crystal; symmetry; system; functional; remark; result; observed
Na2HgO2; #139; V_O center, in the growth regime where the defect forms most readily; r2SCAN with HSE06 band edges; further charges may be stable; "formation energy E_f of the defect with charge +1 for a Fermi level at the top of the valence band -0.79 eV; formation energy E_f of the defect with charge 0 for a Fermi level at the top of the valence band 0.34 eV"; -
CO2; #33; -; PBEsol; -; Debye temperature (elastic) 1064 K; CO2 (solid, Pa-3): Debye temperature = 140 K (calorimetric, from low-temperature heat capacity)
LiBaScP2; I-4m2; -; MACE-MPA-0 (machine-learned potential); -; "G_Hill 24.34 GPa; E_Hill 62.75 GPa; elastic modulus C11 97.47 GPa; elastic modulus C12 24.12 GPa; elastic modulus C13 31.93 GPa; elastic modulus C33 76.14 GPa"; -
Ca2Mg(PO4)2·2H2O; #2; mobile electrons; r2SCAN with spin–orbit coupling; -; "maximum PF/τ at room temperature 2.9 ×10¹⁰ W/(m K² s); maximum PF/τ at 600 K 8.0 ×10¹⁰ W/(m K² s); maximum PF/τ at 900 K 14 ×10¹⁰ W/(m K² s)"; -
Pt4NbV3; I4/mmm; -; SevenNet-0 (machine-learned potential); -; lowest Γ-point phonon frequency excluding acoustic modes (imaginary reported as negative) -94.74 cm^-1; -
Bi2SeS2; #71; -; r2SCAN with spin–orbit coupling; The undoped crystal's own electrons and holes change the coefficient by 10 μV/K or more up to 10¹⁹ per cm³ at 600 K and up to 10²⁰ at 900 K, and the second set's often at heavier doping and lower temperature too. Those values, of which some even have their sign reversed, hang on the gap, and on giving electrons and holes the same relaxation time. r2SCAN usually makes a gap too narrow. HSE06 gives these bands a gap of 0.41 eV; "relaxation-time-normalized electrical conductivity of the undoped crystal at room temperature 0.0050 ×10¹⁸ per Ω m s; relaxation-time-normalized electrical conductivity of the undoped crystal at 600 K 0.36 ×10¹⁸ per Ω m s; relaxation-time-normalized electrical conductivity of the undoped crystal at 900 K 2.0 ×10¹⁸ per Ω m s"; -
scheelite-type YVO4; #88; mobile electrons; r2SCAN with spin–orbit coupling; -; "maximum PF/τ at room temperature 17 ×10¹⁰ W/(m K² s); maximum PF/τ at 600 K 28 ×10¹⁰ W/(m K² s); maximum PF/τ at 900 K 29 ×10¹⁰ W/(m K² s)"; -
TeF4; #20; non-spin-polarized; r2SCAN+rVV10; -; formation energy per atom -2.25 eV/atom; TeF4 (P212121): formation enthalpy = -1032.2 kJ/mol (298 K)
CsAgBeCl4; #11; -; r2SCAN+rVV10; -; formation energy per atom -1.65 eV/atom; -
GaAl2As3; I-4m2; at 3 GPa; PBEsol; -; "lowest Γ-point phonon frequency excluding acoustic modes (imaginary reported as negative) 73.09 cm^-1; lattice thermal conductivity (κxx + κyy + κzz)/3 at room temperature 36.12 W/m-K; phonon thermal conductivity κph in the plane normal to c at room temperature 39.66 W/m-K; lattice thermal conductivity (κxx + κyy + κzz)/3 at room temperature with one isotope per element 36.45 W/m-K"; -
La5Zn2In5; #12; -; r2SCAN; -; "real part of the dielectric function at 633 nm -2.5; imaginary relative permittivity (2nk) at 633 nm 25"; -
C18H12N4O4; #2; -; HSE06; -; calculated band-gap energy 4.04 eV; -